r2SCAN+rVV10 run on Ba₃In₂UO₉ (barium indium uranium oxide) in P-3m1 finished: net magnetic moment = 0.00 μB/formula unit
DFT (PBE) run on Fe2PtPd in I4/mmm (remark: another spin order may be lower) finished: net magnetic moment = 6.63 μB/formula unit